Computed values

PET-OMAD-S (machine-learned potential) predicts that CsRbAg4I6 (space group Amm2) has a unit-cell volume of 913.8 Å³ and a number of formula units Z of 2.

r2SCAN+rVV10 gives monoclinic Al$_4$(P$_2$S$_6$)$_3$ (space group C2) a unit-cell volume of 1144 Å³, a number of atoms in the cell of 56 and a volume per atom of 20.43 Å³.

HSE06 hybrid DFT predicts that RhSb (space group P213) has a unit-cell volume of 145.3 Å³, a number of formula units Z of 4 and a volume per atom of 18.16 Å³.

HSE06 hybrid DFT gives orthorhombic Cs$_2$Li$_4$Br$_3$Cl$_3$ (space group I222) a unit-cell volume of 672.1 Å³ and a number of formula units Z of 2.

MS1 predicts that hexagonal Ti$_2$Si (space group P6$_3$/mmc) has a unit-cell volume (Z = 2) of 90.56 Å³ and a volume per atom of 15.09 Å³.

r2SCAN meta-GGA predicts that hexagonal gold trifluoride (space group P6$_3$22) has a unit-cell volume of 115.6 Å³ and a number of atoms in the cell of 8.

r2SCAN+rVV10 predicts that vanadium aluminum carbide MAX phase (space group P6$_3$/mmc) has a unit-cell volume (Z = 2) of 94.08 Å³.

DFT (PBEsol) gives orthorhombic Hf$_3$Zr$_2$TiPd$_6$ (space group Cmm2) a unit-cell volume (Z = 2) of 419.2 Å³.

r2SCAN meta-GGA gives rhombohedral Ca$_2$LaLuO$_5$ (space group R3m) a unit-cell volume (hexagonal axes, 27 atoms) of 391.8 Å³.

optB88-vdW predicts that orthorhombic niobium subcarbide (space group Pnma) has a unit-cell volume of 169.6 Å³ and a number of formula units Z of 4.

PET-OMAD-S (machine-learned potential) gives orthorhombic SrHfMo$_2$P$_6$ (space group Pma2) a unit-cell volume (20 atoms) of 343.9 Å³ and a volume per atom of 17.20 Å³.

r2SCAN+rVV10 gives orthorhombic BiRu$_2$O$_5$ (space group Pnma) a unit-cell volume of 369.0 Å³ and a number of atoms in the cell of 32.